Calculated properties

We ran r2SCAN+rVV10 on a-Si–Zr–Al–Ca–O–N (25.2 at.% Si, 6.4 at.% Zr, 3.4 at.% Al, 2.6 at.% Ca, 44.9 at.% O and 17.4 at.% N) (remark: a learned potential made the glass) and found that its minimum thermal conductivity at 300 K (Cahill-Pohl model) is 1.2 W/(m K), its κ_min (Cahill-Pohl, high-T limit) is 1.5 W/(m K), its vL is 6.77 km/s and its shear wave velocity is 3.83 km/s.
We ran r2SCAN+rVV10 on a-Al24.3Zr9Si4.1O62.6 (remark: a learned potential made the glass) and found that its minimum thermal conductivity at 300 K (Cahill-Pohl model) is 1.2 W/(m K), its κ_min (Cahill-Pohl, high-T limit) is 1.5 W/(m K), its vL is 6.92 km/s and its shear wave velocity is 3.65 km/s.